Computed values

Compound & Space group & Functional & Result \\
\hline
Cu2CdSnSeTe3 & Cm & GGA-PBEsol & unit cell volume (Z = 2) 447.2 Å³ \\
Ti2NbC3 & Pnma & r²SCAN & unit cell volume 252.7 Å³; number of atoms in the cell 24 \\
strontium hafnium oxide (Sr$_4$Hf$_4$O$_{11}$) & Pmm2 & GGA-PBEsol & unit cell volume 270.5 Å³; number of formula units Z 1 \\
BaSe$_2$O$_6$ & R3 & r2SCAN+D3(BJ) & unit cell volume (hexagonal axes, Z = 3) 642.4 Å³ \\
Sc2FePtC & P4/mmm & r²SCAN & unit cell volume 75.15 Å³; number of atoms in the cell 5 \\
yttrium indium oxide (Y$_4$In$_2$O) & P2$_1$/m & SevenNet-l3i5 (machine-learned potential) & unit cell volume (Z = 2) 377.2 Å³ \\
face-centered cubic gold & - & r²SCAN & unit cell volume 70.29 Å³; number of atoms in the cell 4 \\
Ca2Y2O5 & C2/m & r²SCAN & unit cell volume (Z = 4) 554.0 Å³ \\
barium diselenide & C2/c & r2SCAN+rVV10 & unit cell volume 395.6 Å³; number of formula units Z 4 \\
CoSi2 & I4/mcm & SG4 & unit cell volume 141.4 Å³; number of atoms in the cell 12 \\
intermetallic PdAu$_2$Zn & I$\bar{4}$m2 & HSEsol & unit cell volume (Z = 2) 123.8 Å³; volume per atom 15.47 Å³ \\
ordered Si$_{0.5}$Ge$_{0.5}$ & Imm2 & GGA-PBEsol & unit cell volume 180.0 Å³; number of atoms in the cell 8 \\
Zr$_2$As$_2$Te & R$\bar{3}$m & r2SCAN+rVV10 & unit cell volume (hexagonal axes) 1402 Å³; number of atoms in the cell 60 \\
HfSi2O6 & C222 & PET-OMat-S (machine-learned potential) & unit cell volume 310.0 Å³; number of atoms in the cell 18 \\
SnTiH6 & Fm-3m & optB86b-vdW & unit cell volume 432.6 Å³; number of atoms in the cell 32 \\
gold cobalt sulfide (AuCoS$_2$) & R$\bar{3}$m & SevenNet-0 (machine-learned potential) & unit cell volume (hexagonal axes, 12 atoms) 211.9 Å³; volume per atom 17.66 Å³ \\
HgTeSe$_2$ & P4$_2$/mmc & rev-vdW-DF2 & unit cell volume (Z = 2) 255.4 Å³; volume per atom 31.93 Å³ \\
Ta3Ga & Cmmm & LAK & unit cell volume 144.5 Å³; number of atoms in the cell 8 \\
ordered In$_{0.5}$Al$_{0.5}$S & I$\bar{4}$2d & GGA-PBEsol & unit cell volume (16 atoms) 376.8 Å³ \\
intermetallic Dy$_5$Ni$_2$In$_4$ & Pbam & r²SCAN & unit cell volume 506.4 Å³; number of formula units Z 2 \\
MnCrFe$_4$Pt$_2$Pd$_4$ & P$\bar{1}$ & GGA-PBEsol & unit cell volume 162.2 Å³; number of atoms in the cell 12; volume per atom 13.52 Å³ \\
Cs2BeCrCl6 & P-1 & r2SCAN+rVV10 & unit cell volume 550.4 Å³; number of atoms in the cell 20 \\
cesium potassium indium oxide (CsKIn$_2$O$_2$) & Cm & optB88-vdW & unit cell volume 311.6 Å³; number of formula units Z 2 \\
Sr3C6F5 & P-6m2 & r²SCAN & unit cell volume 169.8 Å³; number of formula units Z 1 \\
yttrium ruthenium boride (Y$_2$Ru$_5$B$_4$) & Fmmm & r²SCAN & unit cell volume (Z = 4) 600.6 Å³ \\
normal spinel nickel aluminate & - & GGA-PBEsol & unit cell volume 525.7 Å³; number of formula units Z 8 \\
intermetallic Ti$_2$Mo$_2$Cu & I4/mmm & rMS-RPBEl & unit cell volume 152.6 Å³; number of atoms in the cell 10 \\
yttrium scandium aluminum nitride (YSc$_4$Al$_2$N$_7$) & Cm & SevenNet-0 (machine-learned potential) & unit cell volume 315.0 Å³; number of formula units Z 2 \\
intermetallic Hf$_5$CuAu$_3$ & I4mm & r²SCAN & unit cell volume 344.9 Å³; number of formula units Z 2 \\
HfTi4N5 & I4/mmm & SevenNet-0 (machine-learned potential) & unit cell volume (20 atoms) 202.3 Å³ \\
tetracyanoethylene & Pm$\bar{3}$m & rev-vdW-DF2 & unit cell volume 131.7 Å³; number of atoms in the cell 20; volume per atom 6.586 Å³ \\
hexagonal ditantalum nitride & P$\bar{3}$1m & GGA-PBEsol & unit cell volume 118.1 Å³; number of formula units Z 3; volume per atom 13.12 Å³ \\